Simulation summary

Calculations on a (100)-oriented surface of LaCaBa (P4/nmm) (7.8 Å film) with r2SCAN yield a γ_surf of 0.5 J m-2. With PBEsol, we obtain for a (100)-oriented surface of ramsdellite-type titanium dioxide (4.7 Å film) a γ_surf of 0.5 J m-2. As measured, TiO2 (rutile, P42/mnm) has a mean surface energy of 2.2 J/m² (anhydrous surface). Calculations on a (102)-oriented surface of LiSb3O4I2 (Amm2) with r²SCAN+rVV10 yield a γ_surf of 0.5 J m-2. Calculations on the (110) surface of Zn4O3Te (I-42m) with r2SCAN yield a γ_surf of 0.5 J m-2. With r²SCAN+rVV10, we obtain for a (101)-oriented surface of Ga4Sb3As (I-42m) (half a plane of As termination above Ga) a γ_surf of 0.9 J m-2. With r²SCAN+U, we obtain for the (01-15) surface of Ba2CoB6O12 (R-3) (ending in O over O and O) a γ_surf of 0.4 J m-2. With r2SCAN, we obtain for the (100) surface of Mg2Pt (I4/mcm) (ending in half a plane of Pt over Mg) a γ_surf of 1.3 J m-2. Calculations on a (100)-oriented surface of RuLaGe3 (I4mm) (6.6 Å film) with PBEsol yield a γ_surf of 1.3 J m-2. Calculations on a (10-10)-oriented surface of 6H-perovskite Ir2MgBa3O9 (half a plane of Ba2Mg2 termination above O) with r2SCAN yield a γ_surf of 1.0 J m-2. Calculations on a (001)-oriented surface of Pd12Zr3Mg (P4/mmm) with r2SCAN yield a γ_surf of 1.5 J m-2. With r2SCAN, we obtain for a (001)-oriented surface of CuPd3La4 (Pmm2) a γ_surf of 0.7 J m-2. With CHGNet 0.3.0 (machine-learned potential), we obtain for a (0001)-oriented surface of Al3Cr (P6_3/mmc) (6.8 Å film) a γ_surf of 0.6 J m-2.